DFT results

At the r2SCAN+rVV10 level, rhombohedral CsPbAs (R3m, #160) shows an in-plane (ab) hole effective mass of 0.51 mₑ and a mh* (∥ c) of 0.33 mₑ. At the r2SCAN level, orthorhombic CeCuInS3 (Cmcm, #63) shows a hole effective mass along the b axis of 0.65 mₑ, an a-axis hole mass mh,a of 0.93 mₑ and a mh* (∥ c) of 1.7 mₑ. According to r2SCAN+rVV10, ZrSe2S (P21/m) has a hole effective mass along the b axis of 0.20 mₑ, a hole effective mass along a direction 22° from [10−1] of 2.3 mₑ and a hole effective mass along a direction 10° from [101] of 4.4 mₑ. According to r2SCAN+U, triclinic Zn2Cr3O8 (P-1, #2) has an effective mass of holes at 6° to the b-axis of 1.0 mₑ, a hole mass 7° off the bc-plane normal of 2.1 mₑ and a hole effective mass mh* at 24° from the (001) normal of 9.8 mₑ. According to r2SCAN+U, monoclinic Mn2VSbO6 (P21/c, #14) has a hole effective mass along the b axis of 7.3 mₑ, a hole mass 18° off the bc-plane normal of 21 mₑ and a valence-band hole effective mass at an angle of 18° to c of 27 mₑ. According to r2SCAN, monoclinic K2(BF4)F2 (Cm, #8) has an a-axis hole mass mh,a of 18 mₑ and a hole effective mass along the b axis of 42 mₑ. At the r2SCAN+U level, orthorhombic CoF3 (C222, #21) shows a mh* (∥ c) of 4.0 mₑ. According to r2SCAN, monoclinic FrRu(SO4)2 (C2/m, #12) has an a-axis hole mass mh,a of 4.2 mₑ and a hole effective mass along the b axis of 5.8 mₑ. At the r2SCAN+rVV10 level, monoclinic TlCd3Cl7 (C2/m, #12) shows a hole effective mass mh* at 5° from the (001) normal of 0.44 mₑ, a hole mass 5° off the a-axis of 2.2 mₑ and a hole effective mass along the b axis of 4.4 mₑ. According to r2SCAN, monoclinic K4Be3O5 (C2/c, #15) has a hole effective mass mh* at 3° from the (001) normal of 9.8 mₑ, a hole mass 3° off the a-axis of 22 mₑ and a hole effective mass along the b axis of 35 mₑ. According to r2SCAN+U, monoclinic RbMnHP3O10 (C2/c, #15) has a valence-band hole effective mass at an angle of 6° to c of 2.8 mₑ, a hole effective mass along the b axis of 3.2 mₑ and a hole mass 6° off the bc-plane normal of 26 mₑ. At the r2SCAN level, rhombohedral Rb3Tl3PtO8 (R-3m, #166) shows an in-plane (ab) hole effective mass of 1.5 mₑ and a mh* (∥ c) of 5.9 mₑ. According to r2SCAN+rVV10, tetragonal Cs2SrMgAs2 (P-4m2, #115) has an in-plane (ab) hole effective mass of 3.0 mₑ and a mh* (∥ c) of 1.9 mₑ. At the r2SCAN level, KIn2F7 (Immm) shows an a-axis hole mass mh,a of 2.8 mₑ and a mh* (∥ c) of 20 mₑ. At the r2SCAN+rVV10 level, monoclinic C2H10ClN2O2P (P21, #4) shows a hole effective mass along the b axis of 1.5 mₑ and a hole mass 8° off the a-axis of 43 mₑ. According to r2SCAN+rVV10, Mn2SnS6 (C2/m) has a hole effective mass along a direction 3° from [10−1] of 0.53 mₑ, a hole effective mass along a direction 24° from [101] of 2.7 mₑ and a hole effective mass along the b axis of 2.8 mₑ.